DFT results

Gd<sub>4</sub>O<sub>4</sub>SeS (C2/m) was studied in PBEsol+U (remark: another spin order may be lower), where its magnetic moment equals 28.0 μB per formula unit.

Within r2SCAN0, vanadyl molybdate (P4/n) (remark: in its own antiferromagnetic order) is found to have a total magnetic moment of 0.00 μB per formula unit.

Sr<sub>3</sub>Cu<sub>4</sub>As<sub>4</sub> (Immm) was studied in r²SCAN, where its magnetic moment per formula unit equals 0.00 μB.

Within PBEsol+U, PrScPt<sub>2</sub>Zn (F222) (remark: another spin order may be lower) is found to have a total magnetic moment per formula unit of 2.14 μB.

AuSbS (Pnma) was studied in r²SCAN, where its magnetic moment equals 0.00 μB/formula unit.

Eu<sub>3</sub>Tl<sub>2</sub> (C2/c) was studied in r2SCAN+rVV10, where its net magnetic moment per f.u. equals 0.00 Bohr magnetons.

Within r²SCAN, Rb<sub>3</sub>Mn<sub>2</sub>P<sub>2</sub>F (I4/mmm) is found to have a magnetic moment per formula unit of 0.00 μB.

MnAlSi (P4/nmm) was studied in r²SCAN, where its total spin moment per formula unit equals 2.12 μB.

Within r²SCAN, Li<sub>2</sub>AgGa<sub>2</sub> (R-3m) is found to have a magnetic moment of 0.00 μB/formula unit.

MgMnAs (P4/nmm) was studied in r²SCAN, where its net magnetic moment equals 0.00 μB per formula unit.

Within GGA-PBEsol, Ir6Pt2B8IBr2 (P-1) is found to have a total spin moment per formula unit of 0.00 μB.

Within r²SCAN, garnet-type Mg<sub>3</sub>Al<sub>2</sub>Ge<sub>3</sub>O<sub>12</sub> is found to have a total spin moment of 0.00 μB/formula unit.